Simulation summary

Ta2Th2C3 (space group C2/m) by GGA-PBEsol => formation enthalpy -0.4 eV per atom
CoSb2-type iridium pernitride, electron carriers by r2SCAN + SOC (remark: The undoped crystal's own electrons and holes change the coefficient by 10 μV/K or more up to 10¹⁹ per cm³ at 600 K and up to 10²⁰ at 900 K, and the second set's often at heavier doping and lower temperature too. Those values, of which some even have their sign reversed, hang on the gap, and on giving electrons and holes the same relaxation time. r2SCAN usually makes a gap too narrow. HSE06 gives these bands a gap of 1.10 eV) => maximum PF/τ at 300 K 19 ×10¹⁰ W/(m K² s), maximum PF/τ at 600 K 44 ×10¹⁰ W/(m K² s), maximum PF/τ at 900 K 65 ×10¹⁰ W/(m K² s)
Cr4MgLiSe8 (space group F-43m) by r²SCAN => volume 21 Å³ per atom
TiUK2S6 (space group Cm) by r2SCAN + SOC => energy separation of the spin-split valence bands 12 meV, spin-orbit-induced spin splitting in the conduction band 9 meV, spin-splitting strength α in the conduction band 0.13 eV Å
ScPt3Zn2 (space group P-3m1) by r²SCAN => ħω_p 5.38 eV, root-mean-square Fermi velocity 6.13 ×10⁵ m/s, ρλ 11.0 ×10⁻¹⁶ Ω m², min. plasma freq. 4.66 eV, largest principal plasma frequency 5.70 eV, ρλ along the most favorable axis 9.97 ×10⁻¹⁶ Ω m²
SnCrTlTe4 (space group Pm) by r2SCAN+rVV10 => shortest Cr–Te distance 2.76 angstrom, shortest Sn–Te distance 2.93 angstrom, shortest Tl–Te distance 3.40 angstrom
B2S2O9 (space group C2) by r2SCAN and r2SCAN+rVV10 (remark: signs depend on the cell's orientation) => Pockels coefficient r63 -0.26 pm/V, Pockels coefficient r52 -0.26 pm/V
Rh2BaGe2 (space group Fddd) by r²SCAN => 4p-projected electron count per Ge site in the occupied bands 2.9, barycentre of the filled part of the Ge 4p band referenced to the Fermi energy -3.41 eV
Au15AgMg4 (space group P4/mmm) by r²SCAN => intensity reflection coefficient at 450 nm 52 %, intensity reflection coefficient at 550 nm 64 %, intensity reflection coefficient at 633 nm 79 %, intensity reflection coefficient at 650 nm 82 %
CaRb2CsCl5 (space group Immm) by r2SCAN + SOC => energy separation of the spin-split valence bands 0.00 meV, linear spin-splitting coefficient for holes 0.00 eV Å, spin-orbit-induced spin splitting in the conduction band 0.00 meV, spin-splitting strength α in the conduction band 0.00 eV Å
Cd3PdY3Ge2 (space group P-62m) by r²SCAN => colour parameter L* 73, color coordinate a* 5, b* (CIELAB color) -6, C* value in CIELAB color space 8
Mg2SeTe (space group R-3m) by optB88-vdW => compression modulus 55 GPa
non-crystalline B74N26 (at.%, mass density 2.911 g cm⁻³) by r2SCAN+rVV10 (remark: a learned potential made the glass) => average Born dynamical charge of boron 0.83 e, average Born dynamical charge of nitrogen -2.38 e
Ba2CaPt7B2 (space group R-3m) by r²SCAN => formation enthalpy -0.8 eV per atom
Mg2Sr4Sb3As (space group Cm) by GGA-PBEsol => lowest ω_opt(Γ) (< 0 if imaginary) 56.22 cm⁻¹
ZnBa2S3 (space group Pnma) by r2SCAN+rVV10 => conduction-band effective mass along b 0.30 m₀, electron effective mass along a 0.58 m₀, electron mass parallel to the c-axis 0.85 m₀
Ga3Nb5 (space group I4/mcm) by RPBE => RPBE adsorption energy of H -1.03 eV
TaWN2 (space group Pmc21) by OFR2 => volume 12 Å³ per atom
SnHgAg2S3Se (space group Cm), -2% [010] uniaxial strain by BEEF-vdW => elastic strain energy 1.286 meV/atom, uniaxial stress (tension positive) -0.746 GPa
CrMo2TiN4 (space group P3m1) by GGA-PBEsol => reflectivity at 589 nm 64.37 %, refractive index at 589 nm 2.552, extinction coefficient at 589 nm 4.004, refractive index at 193 nm 2.261, extinction coefficient at 193 nm 1.869
monoclinic gallium(III) oxide, Zn-for-Ga substitution paired with a Hf-for-Ga substitution (ZnGa–HfGa) by HSE => M_tot (q = +1) 1 μB, M_tot (q = 0) 0 μB
BeHgS2 (space group I-42d), electron carriers by r2SCAN + SOC => maximum PF/τ at 300 K 2.0 ×10¹⁰ W/(m K² s), maximum PF/τ at 600 K 5.4 ×10¹⁰ W/(m K² s), maximum PF/τ at 900 K 13 ×10¹⁰ W/(m K² s)
TiMnGa2 (space group P4/mmm) by r²SCAN (remark: metallic, and in good metals electrons carry most of the heat) => B/G ratio 1.43, compressional wave velocity 5.48 km/s, transverse sound velocity 3.29 km/s, Debye sound velocity vD 3.64 km/s, Debye temp. 441 K, κL,min 1.1 W/m-K
Sc4YSe5 (space group Immm) by r²SCAN => average QTAIM atomic volume of Y 15.3 Å3, average QTAIM atomic volume of Sc 11.8 Å3, average QTAIM atomic volume of Se 29.7 Å3